Calculated properties

Compound  Space group  Method  Result
HgCdC4N4Se2S2  C2  PBEsol  cell volume 630.8 Å³; number of formula units Z 2
Y-123  Pmmm  revPBE  cell volume (Z = 1) 182.1 Å³